Computed values

Sr-Au compound SrAu3 (space group R-3m, No. 166) | AM05 | cell volume (hexagonal axes) 283.7 Å³ | number of atoms in the cell 12
SnGe3P4 (space group C2/m, No. 12) | PET-OMAD-S+D3(BJ) (machine-learned potential) | unit cell volume (32 atoms) 680.7 Å³
Sc2IrCu (space group Immm) | DFT-PBEsol | conventional cell volume 130.8 Å³ | number of atoms in the cell 8
silver gallium ditelluride (AgGaTe2) (space group R3m, No. 160) | rev-vdW-DF2 | volume of the conventional unit cell (hexagonal axes, 12 atoms) 304.3 Å³